{"compound": "rock-salt LuSe", "space_group": "Fm-3m, No. 225", "method": "PET-OMAD-S (machine-learned potential)", "unit-cell volume [Å³]": 176.3, "number of formula units Z": 4}
{"compound": "tetragonal Ba2AgH4", "space_group": "I4/mmm, No. 139", "method": "DFT-r2SCAN", "unit-cell volume [Å³]": 255.4, "number of atoms in the cell": 14}
{"compound": "MoPd7Rh", "space_group": "Fmm2", "method": "DFT-PBEsol", "unit-cell volume [Å³]": 519.7, "number of formula units Z": 4}
{"compound": "Ta6CN2", "space_group": "P-31c", "method": "r2SCAN+rVV10", "unit-cell volume (Z = 2) [Å³]": 239.9}
{"compound": "monoclinic Zn3Se2S", "space_group": "Pm, No. 6", "method": "DFT-r2SCAN", "unit-cell volume (Z = 2) [Å³]": 259.7, "volume per atom [Å³]": 21.64}
{"compound": "Cs2CuSbSe4", "space_group": "Fddd", "method": "r2SCAN+rVV10", "unit-cell volume (Z = 8) [Å³]": 2127, "volume per atom [Å³]": 33.24}
{"compound": "tetragonal Co2B", "space_group": "I4/mcm, No. 140", "method": "SevenNet-l3i5 (machine-learned potential)", "unit-cell volume (12 atoms) [Å³]": 104.5}
{"compound": "tetragonal Ba3Sn2S3", "space_group": "I4/mmm, No. 139", "method": "r2SCAN+rVV10", "unit-cell volume (Z = 2) [Å³]": 509.9}
{"compound": "cubic PaON", "space_group": "F-43m, No. 216", "method": "DFT-r2SCAN", "unit-cell volume [Å³]": 157.4, "number of atoms in the cell": 12}
{"compound": "cubic ZrAuCu4", "space_group": "F-43m, No. 216", "method": "r2SCAN+SOC", "unit-cell volume [Å³]": 330.5, "number of formula units Z": 4}
{"compound": "rhombohedral SnGeBi2S5", "space_group": "R3m, No. 160", "method": "optB88-vdW", "unit-cell volume (hexagonal axes) [Å³]": 703.0, "number of formula units Z": 3}
{"compound": "marcasite-type NiAs2", "method": "DFT-PBE", "unit-cell volume (6 atoms) [Å³]": 100.3}
{"compound": "perovskite-type RbTaO3", "method": "DFT-PBE", "unit-cell volume [Å³]": 67.39, "number of atoms in the cell": 5}
{"compound": "orthorhombic HfTaSi", "space_group": "Ima2, No. 46", "method": "DFT-PBE", "unit-cell volume (Z = 4) [Å³]": 208.3, "volume per atom [Å³]": 17.36}
{"compound": "tetragonal La2VAsO8", "space_group": "I-4m2, No. 119", "method": "DFT-r2SCAN", "unit-cell volume (Z = 2) [Å³]": 362.5, "volume per atom [Å³]": 15.10}
{"compound": "trigonal TiV3S2Se4Te2", "space_group": "P3m1, No. 156", "method": "r2SCAN+D3(BJ)", "unit-cell volume (12 atoms) [Å³]": 251.4, "volume per atom [Å³]": 20.95}
{"compound": "WMoN2", "space_group": "C2/m", "method": "DFT-PBE", "unit-cell volume (24 atoms) [Å³]": 243.1, "volume per atom [Å³]": 10.13}
{"compound": "orthorhombic Y2ScInN4", "space_group": "Cccm, No. 66", "method": "PET-OMat-S+D3(BJ) (machine-learned potential)", "unit-cell volume [Å³]": 423.3, "number of formula units Z": 4, "volume per atom [Å³]": 13.23}
{"compound": "monoclinic GaAlS3", "space_group": "Cm, No. 8", "method": "DFT-PBEsol", "unit-cell volume (Z = 4) [Å³]": 376.1, "volume per atom [Å³]": 18.81}
{"compound": "trigonal MgYAu2Cd2", "space_group": "P-3m1, No. 164", "method": "r2SCAN+rVV10", "unit-cell volume (Z = 1) [Å³]": 124.9, "volume per atom [Å³]": 20.81}
{"compound": "tetragonal MgPt5Se", "space_group": "P4/mmm, No. 123", "method": "DFT-r2SCAN", "unit-cell volume [Å³]": 113.5, "number of formula units Z": 1}
{"compound": "tetragonal Y6Ag3AuIn2", "space_group": "I4mm, No. 107", "method": "DFT-r2SCAN", "unit-cell volume (Z = 2) [Å³]": 590.3}
{"compound": "cubic LiYAuAl", "space_group": "F-43m, No. 216", "method": "SCAN", "unit-cell volume [Å³]": 291.8, "number of atoms in the cell": 16}
{"compound": "InVO2", "space_group": "R-3m", "method": "HSE03", "unit-cell volume (hexagonal axes, Z = 3) [Å³]": 155.5}